DFT results

crystal  symmetry  functional  remark  result
ordered Ta$_{0.5}$Nb$_{0.5}$Pd$_2$  Cmmm, No. 65  PBEsol  doubtful: it relaxed to a cell whose proportions differ from the given one's by over 8%  unit cell volume 186.6 Å³; number of atoms in the cell 12
MoHfCO  P3m1, No. 156  r²SCAN  -  unit cell volume (Z = 1) 45.52 Å³
Be3HgSe4  P-43m  PET-OMat-S (machine-learned potential)  -  unit cell volume 163.1 Å³; number of atoms in the cell 8
Ge2Sn2S3Se  Cm  LDA  -  unit cell volume 353.0 Å³; number of formula units Z 2
SnPt$_2$Au  P4/mmm, No. 123  optB88-vdW  -  unit cell volume (4 atoms) 70.85 Å³
Pd$_2$BiTe$_3$  Cm, No. 8  vdW-DF-cx  -  unit cell volume 296.5 Å³; number of formula units Z 2; volume per atom 24.71 Å³
Sr2SbCl  P3m1  PBE  -  unit cell volume 163.1 Å³; number of atoms in the cell 4; volume per atom 40.77 Å³
olivine-type Mg$_2$GeSe$_4$  -  r2SCAN0  -  unit cell volume (28 atoms) 663.9 Å³
L12 Pt$_3$Lu  -  HSE06+D3  -  unit cell volume 63.40 Å³; number of formula units Z 1
Co$_2$LuGdO$_6$  Pmc2$_1$, No. 26  r²SCAN  -  unit cell volume 205.0 Å³; number of atoms in the cell 20; volume per atom 10.25 Å³
Be$_2$CaGe$_2$  P4/nmm, No. 129  r²SCAN  -  unit cell volume 158.3 Å³; number of formula units Z 2; volume per atom 15.83 Å³
Ti8CN  Fm-3m  LAK  -  unit cell volume 608.5 Å³; number of formula units Z 4; volume per atom 15.21 Å³
D022 VPt3  I4/mmm  PBE  not the ground state  unit cell volume 119.6 Å³; number of atoms in the cell 8
InSrP  P3m1, No. 156  PBEsol  -  unit cell volume (3 atoms) 82.48 Å³
AlLa$_3$Ge  C2/m, No. 12  r²SCAN  -  unit cell volume 610.2 Å³; number of formula units Z 4
FeRhCoSi  F-43m  r²SCAN  -  unit cell volume 194.6 Å³; number of atoms in the cell 16
Sn$_3$Ag  P$\bar{6}$m2, No. 187  PBEsol  -  unit cell volume 95.38 Å³; number of formula units Z 1; volume per atom 23.85 Å³
HfTaV4  R-3m  PET-MAD-S 1.6 (machine-learned potential)  -  unit cell volume (hexagonal axes, Z = 6) 562.5 Å³
Mo$_2$Li$_2$O$_7$  C2/m, No. 12  r²SCAN  -  unit cell volume (Z = 2) 287.1 Å³; volume per atom 13.05 Å³
Mn$_6$HgTe$_7$  I$\bar{4}$m2, No. 119  MACE-MPA-0 (machine-learned potential)  -  unit cell volume (28 atoms) 940.3 Å³
Li2ZnGeS4  I-42m  PET-MAD-S 1.6 (machine-learned potential)  -  unit cell volume 315.8 Å³; number of atoms in the cell 16
OsBa$_2$TlO$_6$  C2/m, No. 12  r²SCAN  -  unit cell volume (20 atoms) 335.4 Å³
Ta$_3$ZrC$_4$  Pmm2, No. 25  PET-OMat-S (machine-learned potential)  -  unit cell volume 96.38 Å³; number of atoms in the cell 8
HgAg$_2$SiSTe$_3$  Cm, No. 8  r²SCAN  -  unit cell volume (16 atoms) 469.7 Å³
CdMgLi$_2$  F$\bar{4}$3m, No. 216  r²SCAN  -  unit cell volume 307.7 Å³; number of formula units Z 4; volume per atom 19.23 Å³
Y$_2$AsO$_2$  I4/mmm, No. 139  TM  -  unit cell volume (10 atoms) 179.0 Å³
Zn$_2$HgBeMg$_2$S$_6$  C2, No. 5  optPBE-vdW  -  unit cell volume (Z = 2) 507.0 Å³
VMnP$_2$  Pmn2$_1$, No. 31  PBEsol  -  unit cell volume (Z = 2) 96.14 Å³
Ba2Pd6GeAs  R-3m  HSE12s+SOC  -  unit cell volume (hexagonal axes) 654.3 Å³; number of formula units Z 3
Ni$_2$ScBaSi$_2$  P4mm, No. 99  rev-vdW-DF2  -  unit cell volume 119.2 Å³; number of atoms in the cell 6
WTaZr  Imma, No. 74  r²SCAN  -  unit cell volume (Z = 4) 231.6 Å³
AuKF$_4$  I4/mcm, No. 140  SevenNet-0 (machine-learned potential)  -  unit cell volume 446.4 Å³; number of formula units Z 4